First-principles data

| crystal | space group | case | theory | remark | result |
|---|---|---|---|---|---|
| tetragonal PdY<sub>2</sub>SrO<sub>5</sub> | P4/mbm | - | r2SCAN | - | field gradient Vzz (Sr) -3.13 ×10²¹ V/m²; field gradient's asymmetry (Sr) 0.00; quadrupole coupling size (Sr) 23.1 MHz; highest NQR line (Sr) 3.85 MHz; field gradient Vzz (Y) 4.34 ×10²¹ V/m²; field gradient's asymmetry (Y) 0.37 |
| orthorhombic AlV<sub>4</sub>B<sub>5</sub> | Amm2 | - | PBEsol | - | volume 9.4 Å³ per atom |
| tetragonal LiCsI<sub>2</sub> | P4/nmm | +3% strain along [001], no Poisson relaxation | evGW0@r²SCAN | - | calculated smallest direct gap 6.249 eV |
| orthorhombic CuPtRuTi | Pmmm | - | PBEsol | - | formation energy -0.49 eV per atom |
| cubic ZnPdZr<sub>6</sub> | Pm-3 | - | r2SCAN | the magnetic order is undecided | largest atomic moment 0.06 μB; magnetisation 0.05 T; size of the spin polarisation at Fermi level 2 %; lead of parallel spins over the best other order 0.0 meV per magnetic atom |
| orthorhombic PNF<sub>2</sub> | Cmc2<sub>1</sub> | F<sub>N</sub> | DD-RSH-CAM | - | transition level above valence band (+2/+1) 0.83 eV; transition level below conduction band (+2/+1) 9.81 eV; transition level above valence band (+1/0) 3.37 eV; transition level below conduction band (+1/0) 7.27 eV |
| monoclinic Mo<sub>2</sub>SiGe<sub>3</sub>(010) | Cm | t<sub>film</sub> = 6.5 Å | LDA | - | density of states within about 0.2 eV of the Fermi level 0.733 states/eV per atom |
| WSeS | P-3m1 | Se on W's site, in the growth that favours it most | r²SCAN+rVV10 with HSE06 band edges | - | formation energy with Fermi level at valence band top (charge +2) 4.29 eV; formation energy with Fermi level at valence band top (charge +1) 3.98 eV; formation energy with Fermi level at valence band top (charge 0) 3.75 eV; formation energy with Fermi level at valence band top (charge -1) 4.47 eV; formation energy with Fermi level at valence band top (charge -2) 5.78 eV |